Simulation summary

We ran r2SCAN+rVV10 on La3Cu2Te7 [Ama2] and found that its energy above the convex hull is 46 meV per atom, its cohesive energy is 4.41 eV/atom, its total DOS at the Fermi energy is 0.07 per eV per atom, its γ_band is 2.0 mJ/(mol K²), its density is 6.44 g/cc and its energy of formation including the spin-orbit interaction is -1.196 eV/atom.

We ran DFT-r2SCAN on the rubidium nickel arsenide RbNi4As3 [P4/mmm, No. 123] and found that its energy above the convex hull is 32 meV per atom, its cohesive energy is 3.85 eV/atom, its total DOS at the Fermi energy is 0.61 per eV per atom, its γ_band is 11.44 mJ/(mol K²) and its density is 6.27 g/cc.